{"compound": "NaLa2AuO6", "space_group": "#14", "method": "Slack's formula on r2SCAN's elastic constants", "κ_L (Slack, 300 K) [W/m·K]": 3.1}
{"compound": "CaP", "space_group": "P-62m", "method": "Slack's formula on r2SCAN's elastic constants", "κ_L (Slack, 300 K) [W/m·K]": 8.8}